Calculated properties

We ran r2SCAN+U+rVV10 on monoclinic Ga2CrCl8 (C2/m) and found that its conduction-band effective mass along b is 12 m0.
When cristobalite-type BPO4 (I-4) is calculated with r2SCAN, the m_n* parallel to the (001) plane is 0.57 m0 and the electron effective mass along the c axis is 0.57 m0.
We ran r2SCAN on trigonal K3LiPu2O9 (P-3m1) and found that its m_n* parallel to the (001) plane is 2.8 m0 and its electron effective mass along the c axis is 36 m0.
We ran r2SCAN+rVV10 on NH4PO2N2H4 (P21/c) and found that its effective electron mass at 3° to the a* axis is 0.49 m0, its conduction-band effective mass along b is 0.52 m0 and its electron m* at 3° relative to the c axis is 0.54 m0.
When monoclinic Li3CeNp2S6 (C2/m) is calculated with r2SCAN, the conduction-band effective mass along b is 0.38 m0, the electron mass parallel to the a-axis is 0.39 m0 and the effective mass of electrons along the ab-plane normal is 0.59 m0.
When monoclinic NaLiTlF5 (C2/c) is calculated with r2SCAN, the electron m* at 4° relative to the c axis is 0.78 m0, the effective electron mass at 4° to the a* axis is 0.86 m0 and the conduction-band effective mass along b is 0.94 m0.
We ran r2SCAN on monoclinic Tl2Ag2MnO6 (C2/m) and found that its conduction-band effective mass along b is 0.35 m0, its effective mass of electrons at an angle of 18° to [101] is 0.43 m0 and its effective mass of electrons at an angle of 13° to [10−1] is 0.82 m0.
We ran r2SCAN+rVV10 on Ba2InBiO (P21/m) and found that its conduction-band effective mass along b is 0.11 m0, its effective mass of electrons at an angle of 16° to [10−1] is 0.15 m0 and its effective mass of electrons at an angle of 5° to [101] is 0.82 m0.
We ran r2SCAN+rVV10 on tetragonal LaPuO2Br2 (P4mm) and found that its m_n* parallel to the (001) plane is 3.8 m0.
We ran r2SCAN+rVV10 on rhombohedral K2CdZr3S8 (R3m) and found that its m_n* parallel to the (001) plane is 0.65 m0 and its electron effective mass along the c axis is 12 m0.
When monoclinic Tl2BiP2S7 (C2/c) is calculated with r2SCAN+rVV10, the conduction-band effective mass along b is 0.86 m0, the effective electron mass at 5° to the a* axis is 1.6 m0 and the electron m* at 5° relative to the c axis is 3.0 m0.
When tetragonal Ba4ZnTiTa2O12 (I4_1/amd) is calculated with r2SCAN, the m_n* parallel to the (001) plane is 1.6 m0 and the electron effective mass along the c axis is 3.4 m0.
We ran r2SCAN on tetragonal BaLa2ZnO5 (I4/mcm) and found that its m_n* parallel to the (001) plane is 0.72 m0 and its electron effective mass along the c axis is 2.5 m0.
We ran r2SCAN on orthorhombic ordered Ge0.5Si0.5 (Pmma) and found that its electron mass parallel to the a-axis is 0.28 m0, its electron effective mass along the c axis is 0.32 m0 and its conduction-band effective mass along b is 0.65 m0.
When Cs3Ba2NpSe6 (C2/m) is calculated with r2SCAN+rVV10, the electron mass parallel to the a-axis is 1.6 m0 and the conduction-band effective mass along b is 26 m0.
When Rb2TcI5Br (I4mm) is calculated with r2SCAN+rVV10, the m_n* parallel to the (001) plane is 1.9 m0 and the electron effective mass along the c axis is 1.0 m0.
When monoclinic CsMo3O9 (C2/m) is calculated with r2SCAN+U, the conduction-band effective mass along b is 0.46 m0.
When triclinic C24H35I2NO5 (P1) is calculated with r2SCAN+rVV10, the [110]-direction electron mass is 4.0 m0 and the effective mass of electrons at an angle of 3° to [1−10] is 47 m0.
When uklonskovite (NaMg(SO4)F·2H2O) is calculated with r2SCAN, the electron m* at 20° relative to the c axis is 0.52 m0, the effective electron mass at 20° to the a* axis is 0.53 m0 and the conduction-band effective mass along b is 0.54 m0.
We ran r2SCAN on AgTaMoO6 (P-31c) and found that its m_n* parallel to the (001) plane is 1.6 m0 and its electron effective mass along the c axis is 2.7 m0.
When monoclinic Rb2Np2ZrS6 (C2/m) is calculated with r2SCAN+rVV10, the conduction-band effective mass along b is 0.22 m0, the effective electron mass at 5° to the a* axis is 0.66 m0 and the electron m* at 5° relative to the c axis is 1.6 m0.
We ran r2SCAN on rhombohedral KTl2Rh3F12 (R-3m) and found that its m_n* parallel to the (001) plane is 2.7 m0 and its electron effective mass along the c axis is 28 m0.
We ran r2SCAN+rVV10 on rhombohedral MnPSe3 (R-3) and found that its m_n* parallel to the (001) plane is 0.73 m0.
We ran r2SCAN on orthorhombic HoMoB4 (Pbam) and found that its electron mass parallel to the a-axis is 0.44 m0, its electron effective mass along the c axis is 0.46 m0 and its conduction-band effective mass along b is 0.90 m0.
We ran r2SCAN on orthorhombic La5B4N9 (Pbcm) and found that its conduction-band effective mass along b is 0.96 m0, its electron effective mass along the c axis is 1.6 m0 and its electron mass parallel to the a-axis is 1.9 m0.
We ran r2SCAN on triclinic Ge7Si25 (P1) and found that its effective mass of electrons at an angle of 6° to [110] is 0.29 m0, its effective mass of electrons at an angle of 6° to [1−10] is 0.39 m0 and its electron effective mass along the c axis is 0.43 m0.
We ran r2SCAN on triclinic K9Sm3Si12O32F2 (P-1) and found that its electron effective mass at 8° from the normal to the ac plane is 0.52 m0, its effective mass of electrons at an angle of 14° to [10−1] is 0.53 m0 and its effective mass of electrons at an angle of 16° to [101] is 0.54 m0.
We ran r2SCAN on A-type Eu2O3 (P-3m1) and found that its m_n* parallel to the (001) plane is 14 m0.
When orthorhombic KTlHgSe2 (Pccm) is calculated with r2SCAN+rVV10, the electron mass parallel to the a-axis is 0.55 m0, the electron effective mass along the c axis is 0.57 m0 and the conduction-band effective mass along b is 3.8 m0.
We ran r2SCAN on hexagonal KSrBe2(BO3)2F (P6_3/m) and found that its m_n* parallel to the (001) plane is 0.65 m0 and its electron effective mass along the c axis is 0.43 m0.
When tetragonal NaBiWTeO8 (I-4) is calculated with r2SCAN, the m_n* parallel to the (001) plane is 1.9 m0 and the electron effective mass along the c axis is 13 m0.
When triclinic FeZrF6 (P-1) is calculated with r2SCAN+U, the electron m* at 22° relative to the c axis is 4.6 m0 and the effective electron mass at 45° to the a* axis is 13 m0.